Computed values

r2SCAN+U+rVV10 run on MnHBr4 (space group P-1) finished: effective mass of holes at 11° to the c-axis = 1.6 m_0, hole effective mass at 23° from the a axis = 2.7 m_0, hole effective mass m_h* at 23° from the b* axis = 2.9 m_0
DFT-LDA run on CaMgCu2Sb2 (space group P-3m1) finished: volume per atom = 20 Å³ per atom
r2SCAN with HSE06 band edges run on Al5C3N (space group P63/mmc), Si on Al's site, site 4e at 0 0 0.15 finished: (0/1+) CTL above the VBM = 2.30 eV, (0/1+) CTL below the CBM = 0.02 eV
the Boltzmann equation for a metal (on r2SCAN's electron-phonon coupling, with PBEsol's spin-orbit correction) run on Hf3C2N (space group Immm), spin-orbit: if heavy finished: phonon-limited electrical resistivity at 300 K = 11.54 μΩ·cm, electrical resistivity due to phonon scattering at 300 K in the direction of highest conductivity (r²SCAN plus any spin-orbit coupling correction) = 10.65 μΩ·cm, ratio of worst-direction to best-direction resistivity in r2SCAN, after any SOC correction = 1.17, r2SCAN electron mean free path at 300 K, including any spin-orbit correction = 12.4 nm, r2SCAN Drude scattering time τ of electrons at 300 K, including any SOC correction = 12.6 fs, r2SCAN resistivity of a square wire of width 8 nm at 300 K, including any spin-orbit correction = 18.6 μΩ·cm
HSE06+SOC run on Na2Ca(SO4)2 (space group C2/c), electrons finished: Seebeck coefficient S at T = 600 K and doping concentration 1e+18 cm⁻³ = -502 μV K⁻¹, Seebeck coefficient S at T = 600 K and doping concentration 1e+19 cm⁻³ = -306 μV K⁻¹, Seebeck coefficient S at T = 600 K and doping concentration 1e+20 cm⁻³ = -130 μV K⁻¹
r2SCAN+rVV10 run on CdSnAsP (space group Cc) finished: Pugh's ratio B/G = 2.22, longitudinal speed of sound = 4.36 km/s, transverse speed of sound = 2.31 km/s, mean sound speed = 2.58 km/s, θ_Debye = 258 K, κ_L,min = 0.56 W/m·K
r2SCAN meta-GGA run on Sc3VO7 (space group C2221) finished: maximum clamped-ion Pockels coefficient = 0.33 pm/V
evGW0@r2SCAN run on Xe (space group Im-3m) finished: calculated electronic band gap = 10.2 eV [measured: Xe (solid): band gap = 9.28 eV (ionization to conduction band bottom)]
r2SCAN meta-GGA run on Cu2HgSiTe4(120) surface (space group Pmn21) finished: E_surf = 0.3 J m⁻²
r2SCAN+rVV10 run on KAlTe2 (space group I4/mcm), at 300 K finished: third-order force as a percentage of the second-order force for classical thermal displacements = 21, percentage of the inverse lifetime of heat-carrying phonons due to four-phonon collisions = 19, wave-like tunneling share of κ_L in percent = 3
r2SCAN+rVV10 run on HfBi4 (space group P4/mcc) finished: volume-normalized absorption cross section of a small nanosphere in water (400–700 nm) = 12 μm²/μm³, volume-normalized absorption cross section of a small nanosphere in water (700–1350 nm) = 4.3 μm²/μm³
HSE06+SOC run on ordered Sr0.25Ca0.75O (space group Pm-3m), n-type carriers finished: peak thermoelectric power factor per relaxation time at 300 K = 11 ×10¹⁰ W/(m K² s), peak thermoelectric power factor per relaxation time at 600 K = 31 ×10¹⁰ W/(m K² s), peak thermoelectric power factor per relaxation time at 900 K = 56 ×10¹⁰ W/(m K² s)
r2SCAN meta-GGA run on La2Pd3PtP4 (space group P-4m2) finished: mean Bader effective charge Q_B of La = 1.66 e, mean Bader effective charge Q_B of Pd = -0.32 e, mean Bader effective charge Q_B of Pt = -0.61 e, mean Bader effective charge Q_B of P = -0.44 e
r2SCAN meta-GGA run on YIr2Ge4 (space group Pnma) finished: avg. Bader vol. (Y) = 14.5 Å^3, avg. Bader vol. (Ir) = 21.3 Å^3, avg. Bader vol. (Ge) = 15.9 Å^3
HSE06+SOC run on RbH2PO4·H2O (space group P21/c), n-type carriers finished: Seebeck coefficient S at T = 600 K and doping concentration 1e+18 cm⁻³ = -494 μV K⁻¹, Seebeck coefficient S at T = 600 K and doping concentration 1e+19 cm⁻³ = -298 μV K⁻¹, Seebeck coefficient S at T = 600 K and doping concentration 1e+20 cm⁻³ = -124 μV K⁻¹
r2SCAN meta-GGA run on MgAg6Au5 (space group C2/m) finished: unscreened Drude plasma energy = 7.19 eV, minimum unscreened ħω_p over polarizations = 6.86 eV, negative of the ratio of the real to the imaginary part of the permittivity at 633 nm = 4.7, solar-weighted absorptance of an optically thick sample = 16 %, visible light transmittance of a 10 nm film = 56 %, hyperbolic bandwidth = 0.00 eV